DFT results

compound; space group; theory; result
La2MgSiSe6; R-3, No. 148; PBEsol+D3; unit cell volume (hexagonal axes, 30 atoms) 709.9 Å³
bcc lead; -; DFT (PBEsol); "cell volume 59.80 Å³; number of atoms in the cell 2"